| formula | space group | method | result |
|---|---|---|---|
| L12 Pt₃Pb | - | r²SCAN | mean Bader charge (Pt) -0.32 e; mean Bader charge (Pb) 0.97 e |
| AuBrF6 | P21 | r2SCAN+rVV10 | mean Bader charge (Au) 1.57 e; mean Bader charge (Br) 1.61 e; mean Bader charge (F) -0.53 e |
| monoclinic Th₂Ni₂Te | C2/m, No. 12 | r²SCAN | mean Bader charge (Th) 1.63 e; mean Bader charge (Ni) -1.00 e; mean Bader charge (Te) -1.25 e |
| orthorhombic TiPt₂Zn₂ | Cmmm, No. 65 | r²SCAN | mean Bader charge (Ti) 1.44 e; mean Bader charge (Pt) -1.07 e; mean Bader charge (Zn) 0.35 e |
| rhombohedral Cs₄Ce₃USe₈ | R3̄m, No. 166 | r2SCAN+rVV10 | mean Bader charge (Cs) 0.77 e; mean Bader charge (Ce) 1.81 e; mean Bader charge (U) 1.86 e; mean Bader charge (Se) -1.30 e |
| orthorhombic Ba₂CdBi₂ | Ibam, No. 72 | r2SCAN+rVV10 | mean Bader charge (Ba) 1.29 e; mean Bader charge (Cd) 0.06 e; mean Bader charge (Bi) -1.32 e |
| trigonal Hg₃SiS₂F₆ | P3̄m1, No. 164 | r2SCAN+rVV10 | mean Bader charge (Hg) 0.78 e; mean Bader charge (Si) 3.41 e; mean Bader charge (S) -0.28 e; mean Bader charge (F) -0.86 e |
| CoSc2IrO8 | Cmmm | r2SCAN+U | mean Bader charge (Co) 1.75 e; mean Bader charge (Sc) 2.13 e; mean Bader charge (Ir) 2.46 e; mean Bader charge (O) -1.06 e |
| BaSrCuGeSi2 | Fmmm | r²SCAN | mean Bader charge (Ba) 1.23 e; mean Bader charge (Sr) 1.38 e; mean Bader charge (Cu) -0.40 e; mean Bader charge (Ge) -0.95 e; mean Bader charge (Si) -0.63 e |
| K3Tl(SeO4)2 | P-3m1 | r²SCAN | mean Bader charge (K) 0.89 e; mean Bader charge (Tl) 0.85 e; mean Bader charge (Se) 2.93 e; mean Bader charge (O) -1.17 e |
| cubic VFeRuAl | F4̄3m, No. 216 | r²SCAN | mean Bader charge (V) 1.13 e; mean Bader charge (Fe) -0.93 e; mean Bader charge (Ru) -2.18 e; mean Bader charge (Al) 1.98 e |
| tetragonal La₃MgIn₁₂ | P4/mmm, No. 123 | r²SCAN | mean Bader charge (La) 1.24 e; mean Bader charge (Mg) 1.48 e; mean Bader charge (In) -0.43 e |
| triclinic C₉H₈N₂O | P1̄, No. 2 | r2SCAN+rVV10 | mean Bader charge (C) 0.31 e; mean Bader charge (H) 0.13 e; mean Bader charge (O) -1.21 e; mean Bader charge (N) -1.29 e |
| KCo2SbCl8 | R-3 | r2SCAN+U+rVV10 | mean Bader charge (K) 0.91 e; mean Bader charge (Co) 1.22 e; mean Bader charge (Sb) 1.72 e; mean Bader charge (Cl) -0.63 e |
| rhombohedral BaRuF₆ | R3̄m, No. 166 | r²SCAN | mean Bader charge (Ba) 1.79 e; mean Bader charge (Ru) 2.20 e; mean Bader charge (F) -0.67 e |
| tetragonal Zn₃GaO₄ | I4̄2m, No. 121 | r²SCAN | mean Bader charge (Zn) 1.17 e; mean Bader charge (Ga) 1.77 e; mean Bader charge (O) -1.32 e |
| Eu2RhAl4Ge2 | I4/mmm | r²SCAN | mean Bader charge (Eu) 1.19 e; mean Bader charge (Rh) -4.42 e; mean Bader charge (Al) 1.57 e; mean Bader charge (Ge) -2.11 e |
| rhombohedral NiPtF₆ | R3̄, No. 148 | r2SCAN+U | mean Bader charge (Ni) 1.55 e; mean Bader charge (Pt) 2.07 e; mean Bader charge (F) -0.60 e |
| orthorhombic Sr₃In₂Bi₃ | Cmcm, No. 63 | r2SCAN+rVV10 | mean Bader charge (Sr) 1.35 e; mean Bader charge (In) -0.32 e; mean Bader charge (Bi) -1.14 e |
| tetragonal TiRh₂Cd | P4/mmm, No. 123 | r²SCAN | mean Bader charge (Ti) 1.55 e; mean Bader charge (Rh) -0.92 e; mean Bader charge (Cd) 0.28 e |
| monoclinic Ba₃TiTa₄O₁₅ | Pc, No. 7 | r²SCAN | mean Bader charge (Ba) 1.63 e; mean Bader charge (Ti) 2.33 e; mean Bader charge (Ta) 3.05 e; mean Bader charge (O) -1.29 e |
| SbO2(OH) | Fdd2 | r²SCAN | mean Bader charge (Sb) 3.16 e; mean Bader charge (O) -1.26 e; mean Bader charge (H) 0.63 e |
| trigonal potassium aluminum molybdate (KAlMo₂O₈) | P3̄m1, No. 164 | r²SCAN | mean Bader charge (K) 0.89 e; mean Bader charge (Al) 2.62 e; mean Bader charge (Mo) 2.76 e; mean Bader charge (O) -1.13 e |
| monoclinic Sr₂AuZn | P2₁/m, No. 11 | r²SCAN | mean Bader charge (Sr) 1.28 e; mean Bader charge (Au) -1.71 e; mean Bader charge (Zn) -0.85 e |